Computed values

With r2SCAN, we obtain for Nb4GaSiC2 [P-6m2] a reflectivity (450 nm) of 49 %, a reflectivity (550 nm) of 48 %, a reflectivity (633 nm) of 53 % and a reflectivity (650 nm) of 53 %.
Calculations on monoclinic Ca3CoC4 [C2/m] with r2SCAN (remark: metallic, and in good metals electrons carry most of the heat) yield a ratio of bulk to shear moduli (K/G) of 2.33, a longitudinal sound velocity of 6.17 km/s, a transverse sound velocity of 3.23 km/s, a mean acoustic wave velocity of 3.61 km/s, a Debye temperature TD of 434 K and a κph,min of 1.1 W/m·K.
Calculations on monoclinic Na3Th2PuN6 [C2/m] with r2SCAN yield a Pu 5f orbital occupancy per atom of 5.0, a plutonium 5f band centre (filled states only, valence band top at zero) of -1.56 eV, a N 2p orbital occupancy per atom of 3.9 and a nitrogen 2p band centre (filled states only, valence band top at zero) of -1.92 eV.
Calculations on orthorhombic Y2SiO4S [Pbcm] (600 K) with r2SCAN yield a phonon thermal conductivity of 2.2 W/m·K, a κ_lat without phonon-isotope scattering of 2.2 W/m·K, a lattice thermal conductivity at a grain size of 100 nm of 2.0 W/m·K, a phononic thermal diffusivity of 0.82 mm²/s, a CV of 2.69 MJ/(m³ K) and a heat-capacity-weighted anharmonic phonon linewidth as a percentage of frequency of 3.5.